DFT results

Task: estimate the r²SCAN result for monoclinic KLiInF₅ (C2/c, monoclinic).
Answer: conduction-band effective mass at 3° from the c axis 0.63 m0, CB effective mass me* at 3° from the a* direction 0.74 m0 and electron effective mass along b 0.75 m0

Task: estimate the r²SCAN result for CaCu2O4 (I41/a).
Answer: electron effective mass in the ab plane 2.1 m0 and electron mass parallel to the c-axis 5.2 m0

Q: What does r²SCAN give for KCu(CO3)2 (R-3)?
A: The electron effective mass in the ab plane is 11 m0.